Simulation summary

## Ge₃Te₂Se in No. 164
G0W0 from HSE06 with spin-orbit coupling results
signed inversion gap at the G0W0 level (negative when bands are inverted): 0.28 eV
classification margin from one-shot GW: 0.28 eV

## CaAs3 in P-1
G0W0 from HSE06 with spin-orbit coupling results
signed inversion gap at the G0W0 level (negative when bands are inverted): 0.00 eV
classification margin from one-shot GW: 0.00 eV